Computed values

The (11$\bar{2}$0) surface plane of FeAlF$_{6}$ (space group R$\bar{3}$, #148) (F-terminated, with F, F and FeAl beneath) was studied in r2SCAN+U, where its filled surface-state level above E$_{v}$ equals 1.62 eV and its mean tensile surface stress (τ$_{11}$ + τ$_{22}$)/2 equals -0.2 N/m.
Within r2SCAN, the (1 1 2) surface plane of T-yttrium tantalate (O-terminated, with 2 O beneath) is found to have a filled surface-state level above E$_{v}$ of 0.44 eV and a mean tensile surface stress (τ$_{11}$ + τ$_{22}$)/2 of 1.3 N/m.
Within r2SCAN+rVV10, the (331) surface of K2Te (space group Fm-3m) (ending in K over Te) is found to have a filled surface-state level above E$_{v}$ of 0.41 eV and a mean tensile surface stress (τ$_{11}$ + τ$_{22}$)/2 of 0.1 N/m.
Within r2SCAN, the (110) surface of Al4CO4 (space group Cmc21) (ending in Al over Al and CO2) is found to have a filled surface-state level above E$_{v}$ of 1.54 eV, an energy of the lowest unoccupied surface state below the CBM of 2.42 eV and a mean tensile surface stress (τ$_{11}$ + τ$_{22}$)/2 of -1.1 N/m.
The (011) surface of Na2Cr2O7 (space group P-1) (ending in half a plane of O over O, Cr, half a plane of O and Na2CrO3) was studied in r2SCAN, where its filled surface-state level above E$_{v}$ equals 0.22 eV and its mean tensile surface stress (τ$_{11}$ + τ$_{22}$)/2 equals 0.1 N/m.
The (10$\bar{1}$2) surface plane of RbScCr$_{2}$O$_{8}$ (space group P$\bar{3}$m1, #164) (O-terminated, with O and CrO$_{2}$ beneath) was studied in r2SCAN, where its filled surface-state level above E$_{v}$ equals 0.43 eV and its mean tensile surface stress (τ$_{11}$ + τ$_{22}$)/2 equals 0.3 N/m.
The (010) surface of GdB3O6 (space group C2/c) (ending in 2 B over 2 O) was studied in r2SCAN, where its filled surface-state level above E$_{v}$ equals 0.11 eV and its mean tensile surface stress (τ$_{11}$ + τ$_{22}$)/2 equals 0.7 N/m.
The (2$\bar{1}$$\bar{1}$2) surface plane of SrSnTeO$_{6}$ (space group P312, #149) (O-terminated, with O and SrSnTeO$_{2}$ beneath) was studied in r2SCAN, where its filled surface-state level above E$_{v}$ equals 0.80 eV, its energy of the lowest unoccupied surface state below the CBM equals 0.15 eV and its mean tensile surface stress (τ$_{11}$ + τ$_{22}$)/2 equals 0.8 N/m.